Computed values

- C3Si3N8 (space group P-6): WC volume of the conventional unit cell (14 atoms) 114.9 Å³
- PdBrCl (space group P2₁): rev-vdW-DF2 volume of the conventional unit cell (6 atoms) 143.8 Å³, volume per atom 23.97 Å³
- ordered Hf₀.₅Ti₀.₅H₂ (space group P4/mmm): GGA-PBEsol volume of the conventional unit cell (6 atoms) 46.49 Å³, volume per atom 7.749 Å³
- Rb₂SrCdCl₆ (space group Fm3̄m): r2SCAN+D3(BJ) volume of the conventional unit cell 1253 Å³, number of atoms in the cell 40, volume per atom 31.34 Å³
- Fe₂MnNi₅ (space group Pmmm): GGA-PBE volume of the conventional unit cell (Z = 1) 91.66 Å³
- In3PTe3 (space group R3m): r2SCAN+rVV10 volume of the conventional unit cell (hexagonal axes) 689.4 Å³, number of formula units Z 3
- Nb6W (space group C2/m): r²SCAN volume of the conventional unit cell 247.2 Å³, number of formula units Z 2, volume per atom 17.66 Å³
- CsVO₃ (space group Pbcm): GGA-PBE volume of the conventional unit cell (20 atoms) 457.8 Å³
- Hg₂Zn₂S₃Se (space group P3m1): RPBE volume of the conventional unit cell (8 atoms) 205.0 Å³
- Ra2Mo3As3 (space group P-6m2): r2SCAN+rVV10 volume of the conventional unit cell (16 atoms) 401.1 Å³
- Ti2CO2 (space group Cmmm): r2SCAN+rVV10 volume of the conventional unit cell (30 atoms) 301.5 Å³
- Sr₄Bi₂O (space group I4mm): r2SCAN+rVV10 volume of the conventional unit cell (Z = 2) 438.1 Å³, volume per atom 31.29 Å³